orthorhombic RbCeF4 (Pnma) was studied in r2SCAN+U, where its energy above hull equals 0.0 meV/atom and its density equals 5.07 g/cm³.
Within r2SCAN+U, monoclinic Sr2MnHfO6 (C2/m) is found to have an energy above hull of 0.0 meV/atom, a density of 6.83 g/cm³ and a formation energy with spin-orbit coupling of -3.147 eV/atom.
Within r2SCAN, orthorhombic ZrMo2O8 is found to have an energy above hull of 8 meV/atom, a cohesive energy of 6.13 eV/atom and a density of 3.42 g/cm³. Measurements on ZrMo2O8 (phase not stated) find a density of 3.9 g/cm³.
Within r2SCAN, tetragonal CsAgF3 (I4/mcm) is found to have an energy above hull of 0.0 meV/atom, a cohesive energy of 3.32 eV/atom and a density of 5.54 g/cm³.
Within r2SCAN, orthorhombic Cu2ZnSiSe2S2 (Fmm2) is found to have an energy above hull of 14 meV/atom, a cohesive energy of 3.68 eV/atom and a density of 4.73 g/cm³.
Within r2SCAN, K6H3ClF2 (C2/m) is found to have an energy above hull of 31 meV/atom, a cohesive energy of 2.73 eV/atom and a density of 1.88 g/cm³.
Within r2SCAN+rVV10, orthorhombic CsLiNpSe3 (Cmcm) is found to have an energy above hull of 0.0 meV/atom, a cohesive energy of 4.20 eV/atom, a density of 5.73 g/cm³ and a formation energy with spin-orbit coupling of -1.608 eV/atom.
monoclinic NaTlCeS3 (P2_1/m) was studied in r2SCAN+rVV10, where its energy above hull equals 43 meV/atom, its cohesive energy equals 4.33 eV/atom, its density equals 5.09 g/cm³ and its formation energy with spin-orbit coupling equals -1.470 eV/atom.
Within r2SCAN+U, monoclinic La2CuIrO6 (C2/m) is found to have an energy above hull of 35 meV/atom, a density of 8.27 g/cm³ and a formation energy with spin-orbit coupling of -2.379 eV/atom.
Within r2SCAN+rVV10, cubic Bi2MgS4 (Fd-3m) is found to have an energy above hull of 63 meV/atom, a cohesive energy of 3.49 eV/atom, a density of 5.24 g/cm³ and a formation energy with spin-orbit coupling of -0.644 eV/atom.
Within r2SCAN+rVV10, C12H8Br2N4Ni (Pnnm) is found to have an energy above hull of 283 meV/atom, a cohesive energy of 5.11 eV/atom and a density of 2.03 g/cm³.
Within r2SCAN, Sr2Cu3O4Br2 (I4/mmm) is found to have an energy above hull of 10 meV/atom, a cohesive energy of 4.33 eV/atom and a density of 4.86 g/cm³.
Within r2SCAN+U+rVV10, orthorhombic Fr2VI5 (Fmm2) is found to have an energy above hull of 65 meV/atom, a density of 4.86 g/cm³ and a formation energy with spin-orbit coupling of -1.121 eV/atom.
monoclinic Sc2W3O12 (P2/c) was studied in r2SCAN, where its energy above hull equals 23 meV/atom, its cohesive energy equals 6.66 eV/atom, its density equals 6.75 g/cm³ and its formation energy with spin-orbit coupling equals -2.761 eV/atom. Measurements on Sc2W3O12 (Pbcn) find a density of 4.49 g/cm³ and a formation enthalpy of -4657 kJ/mol.
rhombohedral KLaSe2 (R-3m) was studied in r2SCAN+rVV10, where its energy above hull equals 0.0 meV/atom, its cohesive energy equals 4.74 eV/atom and its density equals 4.38 g/cm³.
C9H6DyN3O7 (P-1) was studied in r2SCAN+rVV10 (remark: 4f levels left out), where its energy above hull equals 174 meV/atom and its density equals 2.74 g/cm³.
orthorhombic AmSb3O9 (Cmcm) was studied in r2SCAN, where its energy above hull equals 0.0 meV/atom, its cohesive energy equals 4.60 eV/atom, its density equals 7.40 g/cm³ and its formation energy with spin-orbit coupling equals -1.864 eV/atom.
rhombohedral Rb3Tl3PuBr8 (R-3m) was studied in r2SCAN+rVV10, where its energy above hull equals 97 meV/atom, its cohesive energy equals 3.18 eV/atom, its density equals 4.85 g/cm³ and its formation energy with spin-orbit coupling equals -1.447 eV/atom.
Within r2SCAN+rVV10, orthorhombic KLiCe2Se4 (Cmcm) is found to have an energy above hull of 8 meV/atom, a cohesive energy of 4.72 eV/atom and a density of 4.66 g/cm³.
orthorhombic Mn3O2(BO3) (Pbam) was studied in r2SCAN+U, where its energy above hull equals 0.0 meV/atom and its density equals 4.57 g/cm³.
monoclinic Cs2HgPu3O12 (C2/m) was studied in r2SCAN, where its energy above hull equals 46 meV/atom, its cohesive energy equals 4.74 eV/atom, its density equals 7.08 g/cm³ and its formation energy with spin-orbit coupling equals -2.297 eV/atom.
Within r2SCAN, hexagonal CsNdO2 (P6_3/mmc) (remark: 4f levels left out) is found to have an energy above hull of 0.0 meV/atom and a density of 6.34 g/cm³. As measured, CsNdO2 (β-RbScO2 type, P-6m2) has a density of 6.28 g/cm³ (powder).
Within r2SCAN+U, tetragonal Fr2MoF5 (P4/mmm) is found to have an energy above hull of 0.0 meV/atom, a density of 5.42 g/cm³ and a formation energy with spin-orbit coupling of -2.928 eV/atom.
Within r2SCAN+U, orthorhombic DyMn2O5 (Pbam) (remark: 4f levels left out) is found to have an energy above hull of 0.0 meV/atom, a density of 6.70 g/cm³ and a net moment without 4f moments of 0.00 μB per formula unit. As measured, DyMn2O5 (Pbam) has a density of 6.7 g/cm³ (pycnometry).